Calculated properties

[r²SCAN] hexagonal NiPdGe [#189]: orbital-resolved DOS at EF for Ni 3d (eV⁻¹ per Ni atom) = 0.28, orbital-resolved DOS at EF for Pd 4d (eV⁻¹ per Pd atom) = 0.14, orbital-resolved DOS at EF for Ge 4s (eV⁻¹ per Ge atom) = 0.042, orbital-resolved DOS at EF for Ge 4p (eV⁻¹ per Ge atom) = 0.25
[r²SCAN+rVV10 with HSE06 band edges] orthorhombic InAsSe₃ [#36], selenium-site fluorine (F(Se)), under growth conditions most conducive to the defect, on the 4a site at (0, 0.42, 0.32) (remark: further charges may be stable): defect formation energy of the +1 charge state for EF at the valence band edge = -0.04 eV, defect formation energy of the 0 charge state for EF at the valence band edge = 1.18 eV